Computed values

## MgZrRuCu (P4mm)
LDA results
volume of the conventional unit cell: 62.62 Å³
number of formula units Z: 1
volume per atom: 15.65 Å³

## Sc4GeSe3 (Cmmm)
r2SCAN results
cell volume V: 330.1 Å³
number of formula units Z: 2

## TmV31C31H (Cm)
r2SCAN results
volume of the conventional unit cell (128 atoms): 1158 Å³

## La4Te2Se2HF3 (Cm)
PET-MAD-S 1.6 (machine-learned potential) results
conventional cell volume (Z = 2): 541.6 Å³

## Sn4SiGe5 (Imm2)
MACE-MPA-0 (machine-learned potential) results
volume of the conventional unit cell: 547.4 Å³
number of formula units Z: 2

## ZrAu4 (I4/m)
r2SCAN results
unit cell volume: 180.3 Å³
number of atoms in the cell: 10

## CuSbSn (R-3m)
PBEsol results
unit cell volume (hexagonal axes, 18 atoms): 403.4 Å³
volume per atom: 22.41 Å³

## LiFeAlF6 (P42nm)
r²SCAN+U results
cell volume (Z = 2): 189.0 Å³
volume per atom: 10.50 Å³

## Ni5Ge (Cmme)
r2SCAN results
volume of the conventional unit cell (Z = 4): 261.1 Å³
volume per atom: 10.88 Å³

## Fe3Al2Si (P63/mmc)
r2SCAN results
cell volume V (Z = 2): 148.5 Å³

## full-Heusler Ru2TiSi
r2SCAN results
cell volume (16 atoms): 211.7 Å³

## ZrCoRhIn (F-43m)
r2SCAN results
volume of the conventional unit cell: 262.1 Å³
number of formula units Z: 4